Q: What does r2SCAN give for monoclinic CuGa5S8 (space group C2)?
A: The optical permittivity ε_opt is 6.15, the ionic permittivity is 3.16, the index of refraction is 2.48, the optical birefringence is 0.014, the reflectivity below the band gap is 0.181 and the αel is 43.7 Å³ per formula unit.

Q: What does r2SCAN give for rhombohedral Li16Ta2ON8 (space group R-3)?
A: The optical permittivity ε_opt is 4.29, the ionic permittivity is 5.16, the index of refraction is 2.07, the optical birefringence is 0.015, the reflectivity below the band gap is 0.122 and the αel is 32.2 Å³ per formula unit.

Task: estimate the r2SCAN result for gamma-boron.
Answer: optical permittivity ε_opt 11.2, ionic permittivity 2.29, index of refraction 3.35, optical birefringence 0.873, reflectivity below the band gap 0.292 and αel 1.29 Å³ per formula unit
Experimentally, B (beta-rhombohedral, R-3m) has an electronic permittivity of 8.4 (polycrystal, short-wavelength side of the 21 um absorption band). Experimentally, B (phase not stated) has a refractive index of 3.2 (at 1000 nm).

Task: estimate the r²SCAN+rVV10 and HSE06 result for rhombohedral CsGdS2 (space group R-3m).
Answer: optical permittivity ε_opt 4.53, ionic permittivity 7.15, index of refraction 2.13, optical birefringence 0.131, reflectivity below the band gap 0.130 and αel 15.1 Å³ per formula unit

Task: estimate the r2SCAN result for orthorhombic GaAlO3 (space group Pna2_1).
Answer: optical permittivity ε_opt 3.43, ionic permittivity 9.66, index of refraction 1.85, optical birefringence 0.009, reflectivity below the band gap 0.089 and αel 5.14 Å³ per formula unit

Q: What does HSE06 give for orthorhombic MnSiO3 (manganese metasilicate) (space group Pbcn)?
A: The optical permittivity ε_opt is 2.99, the index of refraction is 1.73, the optical birefringence is 0.006, the reflectivity below the band gap is 0.071 and the αel is 5.55 Å³ per formula unit.
As measured, MnSiO3 (rhodonite, P-1) has a refractive index of 1.733 (at 589 nm) and a size of the birefringence of 0.014 (at 589 nm).

Q: What does HSE06 give for orthorhombic CsI2Br (cesium bromodiiodide) (space group Pnma)?
A: The optical permittivity ε_opt is 3.98, the index of refraction is 1.99, the optical birefringence is 0.541, the reflectivity below the band gap is 0.110 and the αel is 20.2 Å³ per formula unit.

Q: What does HSE06 give for heterosite iron phosphate?
A: The optical permittivity ε_opt is 3.56, the index of refraction is 1.89, the optical birefringence is 0.053, the reflectivity below the band gap is 0.094 and the αel is 7.56 Å³ per formula unit.
In the lab, it shows a refractive index of 1.91 (heterosite, at 589 nm, greatest principal value, natural mineral, may contain Mn).

Task: estimate the r²SCAN+U and HSE06 result for monoclinic Sr3Co2TaO9 (space group C2).
Answer: optical permittivity ε_opt 7.91, ionic permittivity 42.4, index of refraction 2.81, optical birefringence 1.081, reflectivity below the band gap 0.226 and αel 30.2 Å³ per formula unit

Q: What does HSE06 give for rhombohedral AgBi(SO4)2 (space group R-3)?
A: The optical permittivity ε_opt is 3.31, the index of refraction is 1.82, the optical birefringence is 0.021, the reflectivity below the band gap is 0.085 and the αel is 16.2 Å³ per formula unit.

Task: estimate the HSE06+D3 result for hexagonal BSF (space group P6_3mc).
Answer: optical permittivity ε_opt 3.77, frequency of the lowest Γ-point optical mode 34 cm^-1 and top of the phonon spectrum at Γ with the LO–TO correction applied 1321 cm^-1

Q: What does HSE06 give for orthorhombic Sr2FeO3 (space group Immm)?
A: The optical permittivity ε_opt is 4.16, the index of refraction is 2.04, the optical birefringence is 0.180, the reflectivity below the band gap is 0.117 and the αel is 11.0 Å³ per formula unit.